Computed values

Compound & Symmetry & Method & Result \\
\hline
Sn2AsP & Amm2, orthorhombic & PET-MAD-S 1.6 (machine-learned potential) & unit cell volume 567.5 Å³; number of formula units Z 6 \\
MgBa2Cl6 & P-62m, hexagonal & r²SCAN+D3(BJ) & unit cell volume 226.0 Å³; number of formula units Z 1; volume per atom 25.11 Å³ \\
InLaLi2 & Fm-3m, cubic & DFT-r2SCAN & cell volume V 362.2 Å³; number of formula units Z 4; volume per atom 22.64 Å³ \\
Na2InBiBr6 & R3 & DFT-r2SCAN & conventional cell volume (hexagonal axes, 30 atoms) 1014 Å³ \\
Ga3AlAs4 & I-42m & DFT-r2SCAN & volume of the conventional unit cell (16 atoms) 364.5 Å³ \\
In4CuAg2 & C2/m, monoclinic & DFT-PBEsol & cell volume V 286.5 Å³; number of formula units Z 2 \\
Mg5ZnS2Te4 & Cm & PET-OMat-S (machine-learned potential) & unit cell volume 708.2 Å³; number of formula units Z 2 \\
AsSe2 & C2/m, monoclinic & r²SCAN+rVV10 & cell volume 306.8 Å³; number of atoms in the cell 12 \\